{"formula": "SrPdFeAs2", "sg": "F222", "case": "uniaxially strained by +2.4% along [001]", "xc": "WC", "density of states N(E) averaged over approximately E_F ± 0.4 eV [states/eV per atom]": 0.556, "largest local spin magnetic moment μ_spin [Bohr magnetons]": 2.505}
{"formula": "BaSrCd2F8", "sg": "I-4", "xc": "HSE06", "calculated lowest direct bandgap [eV]": 6.56, "calculated electronic band gap E_g with SOC included [eV]": 6.56}
{"formula": "BaPdBi", "sg": "P6_3/mmc", "xc": "r²SCAN+rVV10", "imaginary dielectric function ε_2 (interband only) at 3 eV": 4.5, "imaginary dielectric function ε_2 (interband only) at 5 eV": 5.4}
{"formula": "LaMg4Ag2", "sg": "P4_2/mnm", "xc": "r²SCAN", "enthalpy of formation [eV per atom]": -0.22}
{"formula": "TiTa2Ru", "sg": "I4/mmm", "xc": "r²SCAN", "electronic density of states at the Fermi level N(E_F) [per eV per atom]": 0.62}
{"formula": "LaAg3In2", "sg": "C2/m", "xc": "r²SCAN", "cell volume per atom [Å³/atom]": 22.6}
{"formula": "Ba5Pu3O12", "sg": "P-62m", "xc": "r²SCAN", "DOS at E_F with SOC [per eV per atom]": 0.42}
{"formula": "La4NiCl5", "sg": "Immm", "xc": "r²SCAN+rVV10", "local magnetic moment on Ni [Bohr magnetons]": 0.10}
{"formula": "Dy2FeC4", "sg": "Ibam", "xc": "r²SCAN", "44 component of the elastic stiffness tensor in Voigt notation [GPa]": 55.1, "55 component of the elastic stiffness tensor in Voigt notation [GPa]": 74.8, "66 component of the elastic stiffness tensor in Voigt notation [GPa]": 45.2}
{"formula": "KLaFeCl6", "sg": "P312", "xc": "HSE06", "net spin moment [μB per atom]": 0.44}
{"formula": "FrBiF6", "sg": "R-3", "xc": "r²SCAN", "mean Bader effective charge Q_B of Fr [e]": 0.98, "mean Bader effective charge Q_B of Bi [e]": 3.01, "mean Bader effective charge Q_B of F [e]": -0.66}
{"formula": "Ba2SiS4", "sg": "P21/m", "case": "neutral Ba vacancy (8-fold site), 28-atom cell", "xc": "PBEsol", "remark": "doubtful: the moment doesn't fit the electron count, so bands are partly filled on this k-mesh", "M_tot per cell [Bohr magnetons]": 1.331, "largest local spin magnetic moment μ_spin [Bohr magnetons]": 0.166}
{"formula": "YTi2Ni9", "sg": "P4/mmm", "xc": "r²SCAN", "imaginary dielectric function ε_2 (interband only) at 3 eV": 23, "imaginary dielectric function ε_2 (interband only) at 5 eV": 7.1}
{"formula": "K2HgSnSe4", "sg": "I-42m", "case": "at 300 K", "xc": "r²SCAN+rVV10", "phonon frequency below which 50% of the heat is carried for a grain size of 100 nm [cm⁻¹]": 40, "phonon frequency below which 90% of the heat is carried for a grain size of 100 nm [cm⁻¹]": 105}
{"formula": "Cu2CdSiSeS3", "sg": "Cm", "case": "electrons in the conduction band", "xc": "HSE06+SOC", "(PF/τ)_max (900 K, abs(S) ≥ 100 μV/K) [×10¹⁰ W/(m K² s)]": 9.3}
{"formula": "Ti2MoCu(110) slab", "sg": "P4/mmm", "case": "d_slab = 6.7 Å", "xc": "EAM (force field)", "surface formation energy [J m-2]": 1.66}
{"formula": "AgCd2InSe4", "sg": "I-42m", "case": "missing In atom", "xc": "r²SCAN+rVV10 with HSE06 band edges", "remark": "further charges may be stable", "trap level E_t − E_v (2+/0) [eV]": 0.21, "trap depth E_c − E_t (2+/0) [eV]": 0.98, "trap level E_t − E_v (0/−) [eV]": 0.70, "trap depth E_c − E_t (0/−) [eV]": 0.49, "trap level E_t − E_v (−/2−) [eV]": 0.93, "trap depth E_c − E_t (−/2−) [eV]": 0.27}
{"formula": "Mg5TeSe4", "sg": "Immm", "case": "ε_biax = +1% in the (100) plane", "xc": "HSE06", "remark": "doubtful", "CBM effective mass [m₀]": 0.28}
{"formula": "GaAlO3", "sg": "P2/m", "xc": "GAM", "cell volume per atom [Å³/atom]": 14.7}
{"formula": "K5Na3Ta3Nb5O24", "sg": "P1", "xc": "r²SCAN", "clamped-ion permittivity ε_∞ computed with the r2SCAN functional": 4.83}
{"formula": "Mo2Ni3Pt3", "sg": "Immm", "xc": "r²SCAN", "calculated electronic band gap E_g with SOC included [eV]": 0.00}
{"formula": "La2BiNF", "sg": "I-4m2", "xc": "r²SCAN", "unscreened Drude plasma energy [eV]": 3.92, "lowest principal unscreened plasma frequency [eV]": 0.21, "lowest volume plasmon energy E_p [eV]": 6.66, "absorptance averaged over the solar spectrum in the opaque limit [%]": 58, "visible light transmittance of a 10 nm film [%]": 79, "hyperbolic bandwidth [eV]": 1.31}
{"formula": "Cs2KHS2O8", "sg": "C2/m", "xc": "WC", "remark": "doubtful", "harmonic average of the effective mass of holes over crystal directions [m₀]": 6.628}
{"formula": "Na4AuBr2Cl", "sg": "P2/m", "xc": "r²SCAN+D4", "enthalpy of formation [eV per atom]": -1.50}
{"formula": "B19 MoIr", "xc": "r²SCAN", "optical reflectivity at a wavelength of 589 nm [%]": 55.84, "RI at 193 nm": 1.152}
{"formula": "Ba3Lu2OsO9", "sg": "P-3m1", "xc": "r²SCAN", "⟨μ_spin(Os)⟩ including induced moments [Bohr magnetons]": 1.97}
{"formula": "SrMnSi", "sg": "P4/nmm", "xc": "r²SCAN", "cell volume per atom [Å³/atom]": 24.7}
{"formula": "HgZn2S2Te", "sg": "Imm2", "xc": "PET-MAD-S 1.6 (machine-learned potential)", "cell volume per atom [Å³/atom]": 24.4}
{"formula": "stibnite Sb2S3", "sg": "Pnma", "case": "+0.75% shear deformation between [001] and [010]", "xc": "TM", "harmonic average of the effective mass of holes over crystal directions [m₀]": 0.800}
{"formula": "bixbyite Sc2O3", "case": "N substituting for O", "xc": "r²SCAN with HSE06 band edges", "remark": "further charges may be stable", "trap depth E_c − E_t (3+/2+) [eV]": 4.70, "trap level E_t − E_v (2+/0) [eV]": 1.64, "trap depth E_c − E_t (2+/0) [eV]": 4.06, "trap level E_t − E_v (0/−) [eV]": 2.15, "trap depth E_c − E_t (0/−) [eV]": 3.54}
{"formula": "ZrPtGa", "sg": "P6_3/mmc", "xc": "r²SCAN", "remark": "without LO-TO splitting", "highest optical phonon frequency at Γ [cm⁻¹]": 252}
{"formula": "Au(111) on CoSi(001) (FeSi structure)", "xc": "r²SCAN+rVV10", "work of separation [J m-2]": 2.52, "W_adh (upper limit 2 × metal surface energy) [J m-2]": 2.45, "equilibrium interfacial distance d_0 [angstrom]": 1.96}